| Compound | Symmetry | Functional | Remark | Result |
|---|---|---|---|---|
| CoIrGa6 | Pmn2_1 | DFT-PBEsol | - | unit cell volume (Z = 2) 262.0 Å³; volume per atom 16.38 Å³ |
| Sn4SSe2Te | P4/mmm | DFT-r2SCAN | - | unit cell volume 223.9 Å³; number of atoms in the cell 8; volume per atom 27.99 Å³ |
| CsRbAu2O4 | Amm2 | MACE-MPA-0+D3(BJ) (machine-learned potential) | doubtful: it relaxed to a cell whose proportions differ from the given one's by over 8% | unit cell volume (16 atoms) 369.1 Å³; volume per atom 23.07 Å³ |
| ordered Sc0.5In0.5N | C2/m | PET-MAD-S 1.6 (machine-learned potential) | - | unit cell volume (24 atoms) 286.1 Å³; volume per atom 11.92 Å³ |